Q: What does r2SCAN give for tetragonal La2MnNi4Ge3 (space group No. 115)?
A: The principal EFG component Vzz at the La site is -4.40 ×10²¹ V/m², the EFG asymmetry (La) is 0.72, the La NQCC (absolute value) is 21.9 MHz, the La NQR frequency ν_NQR (highest line) is 4.44 MHz, the principal EFG component Vzz at the Mn site is 4.10 ×10²¹ V/m² and the EFG asymmetry (Mn) is 0.00.

Q: What does r2SCAN give for a neutral B vacancy in ErRh3B (space group Pm-3m) (B-rich)?
A: The energy of formation with atoms fixed at their unrelaxed positions is 2.16 eV.